{"formula": "GaAl3P2Bi2", "sg": "R3m", "case": "-0.75% biaxial strain in the (0001) plane", "xc": "PBEsol", "strain energy [meV atom⁻¹]": 0.917, "half-trace of the in-plane stress tensor (compression negative) [GPa]": -0.708}
{"formula": "Mg2PN3", "sg": "Cmc21", "case": "-1% uniaxial strain along [001]", "xc": "SCAN+rVV10", "strain energy [meV atom⁻¹]": 0.611, "uniaxial stress (tension positive) [GPa]": -1.599}
{"formula": "Ag3AuHg2O8", "sg": "P-1", "case": "-1% uniaxial strain along [100]", "xc": "r2SCAN", "strain energy [meV atom⁻¹]": 0.448, "uniaxial stress (tension positive) [GPa]": -0.947}
{"formula": "RuGa2", "sg": "Fddd", "case": "+1% biaxial strain in the (100) plane", "xc": "PET-OMAD-S (machine-learned potential)", "strain energy [meV atom⁻¹]": 2.871, "half-trace of the in-plane stress tensor (compression negative) [GPa]": 3.283}